Computed values

According to r²SCAN, Mn2Ni4Zr3 (P-1) has a ΔE for the lowest-energy site swap of two unlike atoms of -0.08 eV.
At the AM05 level, NiZrF6 (Fm-3m) (+1.5% biaxial strain in the (001) plane) shows a largest local magnetic moment (spin contribution) of 1.711 μ_B, a strain energy of 5.086 meV atom⁻¹ and an avg. in-plane stress (+ = tension) of 3.155 GPa.
At the r²SCAN level, IrLa3Sn (Pnma) shows a volume of 31.0 Å³ per atom.
At the r²SCAN level, CHfNbSn (P63mc) shows a DOS at the Fermi level of 0.57 per eV per atom.
At the r²SCAN level, YSeF (Cmcm) shows an electron DOS mass mde of 5.5 m0, an effective DOS Nc (T = 300 K) of 3.3e+20 cm^-3, an energy separation to the next conduction band of 0.00 eV, a valence-band hole effective mass of 0.77 m0, a m*_DOS,h of 1.3 m0 and an effective density of states for holes at T = 300 K of 3.6e+19 cm^-3.
According to r2SCAN+rVV10, Ca6Ge2NS (P21/c) has a n(S 3p) per atom summed over filled states of 5.4 and a DOS-weighted average of E − EF over occupied S 3p states of -3.59 eV.
According to r²SCAN, Rb3PrPm2O6 (C2/m) has a nearest-neighbour Pm–O distance of 2.40 Å, a nearest-neighbour Pr–O distance of 2.44 Å and a nearest-neighbour Rb–O distance of 2.93 Å.
At the r²SCAN level, the PdCoO2–AlN (000-1) interface shows a specific interfacial energy of -5.84 J/m^2.
According to r2SCAN with HSE06 band edges, a native W interstitial (W_i) in N3WY (C2/c) (at the defect's most favorable μ limit) (remark: further charges may be stable) has an E_form (EF at midgap) of 2.47 eV.
According to r²SCAN, As2Ca2Pd3 (C2/m) has a 11 component of the elastic stiffness tensor in Voigt notation of 125 GPa, a 12 component of the elastic stiffness tensor in Voigt notation of 65.9 GPa, a 13 component of the elastic stiffness tensor in Voigt notation of 42.0 GPa, a 22 component of the elastic stiffness tensor in Voigt notation of 126 GPa, a 23 component of the elastic stiffness tensor in Voigt notation of 55.6 GPa and a 33 component of the elastic stiffness tensor in Voigt notation of 163 GPa.
According to r²SCAN, BaRh6Si4 (P-6m2) has an ε″ (interband, 3 eV) of 13 and an ε″ (interband, 5 eV) of 8.2.
At the r²SCAN level, a (21-34) slab of La3O6Y (R-3) (terminated by LaO over LaO and La2Y2O8) shows an offset of occupied surface levels above the VB edge of 0.47 eV, an offset of the empty surface band minimum below the bulk CBM of 0.91 eV and an isotropic part of the surface stress tensor (positive for tension) of 0.2 N/m.
At the r²SCAN level, CuNiZr (Cmcm) shows a volume of 14.7 Å³ per atom.
According to r2SCAN+rVV10, Pd2Se3Ta (P21/m) has a real relative permittivity (n² − k²) at 633 nm of 9.2 and an imaginary permittivity ε″ at 633 nm of 11.
According to WC, MoNi4 (R-3m) (remark: doubtful: it includes the strain energy of another functional's geometry) has a formation energy from the elements of 0.13 eV per atom.
At the r²SCAN level, CdGe2Li4S7 (Cc) shows a hole effective mass at 5° from [101] of 0.79 m0, a hole effective mass at 23° from the c axis of 3.8 m0 and a hole eff. mass (b direction) of 6.4 m0.
At the r²SCAN level, SrZn (Cmcm) shows a calculated density of 4.06 g/cm^3, a signed distance to the hull of all other phases (positive above) of -7 meV atom⁻¹, an energy of cohesion of 1.83 eV per atom and a density of states at the Fermi energy of 0.81 per eV per atom.
According to HSE, Sb substituting for Ni in 2H-BaNiO3 (P63/mmc) (1 in 12) (remark: doubtful: differences from other cells or methods may come from unequal k-meshes, smearings or other settings) has a calculated largest gap near EF of 1.338 eV and a calculated E_LUMO − E_HOMO of 1.252 eV.
At the r²SCAN level, Cu3MnS2Se2 (Cmm2) (at a temperature of 300 K) shows a lattice component of thermal conductivity (κl) of 5.1 W/(m·K), a phonon thermal conductivity of the isotopically pure crystal of 5.1 W/(m·K), a lattice thermal conductivity of a polycrystal with 100 nm grains of 2.5 W/(m·K), a phononic thermal diffusivity of 2.7 mm²/s, a volumetric heat capacity at constant volume of 1.84 MJ/(m³ K) and an anharmonic phonon linewidth as a percentage of phonon frequency (weighted by heat capacity) of 2.5.
According to r2SCAN+rVV10, AsS2Sb3Y6 (C2/m) has a DOS at the Fermi level of 0.29 per eV per atom.
According to r2SCAN+rVV10, a neutral vacant O site (Va_O) in O3V (C2/m) (4i site at (0.45, 0, 0.47), O-rich conditions) has an energy of formation of 1.87 eV.
At the r²SCAN level, MgNiRhZn (F-43m) shows a L* of 81, a colour parameter a* of -2, a b* (CIELAB color) of 3 and a metric chroma C*ab of 4.
According to r²SCAN, a (10-10) slab of Al7C3N3 (P63mc) (terminated by Al4CN2 over Al6C4N2) has an isotropic part of the surface stress tensor (positive for tension) of -0.1 N/m.
According to r²SCAN, PuScSe2 (R-3m) has a dip position in the reflection spectrum of 410 nm and a reflectance at the dip minimum of 10 %.
According to r2SCANh, Be3Mn4O12SSi3 (P-43n) (remark: in its own antiferromagnetic order) has a net magnetic moment μ of 0.00 μ_B/atom.
At the r2SCAN+rVV10 level, Cl5Rb2SeTa (I4mm) shows a n(Rb 4p) per atom summed over filled states of 6.0, a centre of gravity of the occupied Rb 4p states with respect to the top of the valence band of -9.58 eV, a n(Ta 5d) per atom summed over filled states of 3.4, a n(Se 4p) per atom summed over filled states of 4.5, a centre of gravity of the occupied Se 4p states with respect to the top of the valence band of -0.92 eV and a n(Cl 3p) per atom summed over filled states of 5.5.
According to r²SCAN, Ag3Au12Ti (P4/mmm) has a formation energy from the elements of -0.10 eV per atom.
According to r²SCAN, As5In6P (R3) has a formation energy from the elements of -0.38 eV per atom.
At the r2SCAN+rVV10 level, Br6Ca2Sr (C2/m) shows a Vzz(Sr) of 3.07 ×10²¹ V/m², a strontium electric field gradient (EFG) asymmetry parameter of 0.48, a modulus of the strontium nuclear quadrupole coupling e²Qq/h of 22.6 MHz, a highest Sr NQR frequency of 3.70 MHz, a Vzz(Ca) of 0.99 ×10²¹ V/m² and a calcium electric field gradient (EFG) asymmetry parameter of 0.02.
At the r2SCAN + spin-orbit coupling level, conduction-band electrons in AgBiO8S2 (R-3) shows a Seebeck coefficient at 300 K and a carrier concentration of 1e+18 cm⁻³ of -560 μV/K, a Seebeck coefficient at 300 K and a carrier concentration of 1e+19 cm⁻³ of -363 μV/K, a Seebeck coefficient at 300 K and a carrier concentration of 1e+20 cm⁻³ of -180 μV/K and a Seebeck coefficient at 300 K and a carrier concentration of 1e+21 cm⁻³ of -52 μV/K.
Measurements on As2SSe2 (amorphous) find an optical gap of 1.94 eV. According to HSE, As2SSe2 (C2/m) has a calculated minimum vertical gap between the valence and conduction bands of 1.28 eV and a calculated band gap with SOC of 1.09 eV.
According to r²SCAN, zinc molybdate (P21/c) has a vibrational free energy F_vib at T = 50 K of 69 meV atom⁻¹, a vibrational free energy F_vib at T = 100 K of 66 meV atom⁻¹, a vibrational free energy F_vib at T = 200 K of 55 meV atom⁻¹, a vibrational free energy F_vib at T = 298 K of 35 meV atom⁻¹, a vibrational free energy F_vib at T = 600 K of -60 meV atom⁻¹ and a vibrational free energy F_vib at T = 1000 K of -240 meV atom⁻¹.